First-principles data

- Mo6IrCu (P4/mmm): optB88-vdW average DOS within approximately ±0.2 eV of the Fermi level 0.787 states/eV per atom